When rhombohedral Mg3B2 in #166 (spin-orbit: if heavy) is calculated with anisotropic Eliashberg theory in r2SCAN, the superconducting temperature by anisotropic Eliashberg theory in r2SCAN, with any correction for spin-orbit coupling is 14.1 K.

When hexagonal Dy2NiAs2 in #194 is calculated with anisotropic Eliashberg theory in r2SCAN, the superconducting temperature by anisotropic Eliashberg theory in r2SCAN, with any correction for spin-orbit coupling is 0.0 K.

When tetragonal Al5Si in #123 (spin-orbit: if heavy) is calculated with anisotropic Eliashberg theory in r2SCAN, the superconducting temperature by anisotropic Eliashberg theory in r2SCAN, with any correction for spin-orbit coupling is 9.8 K.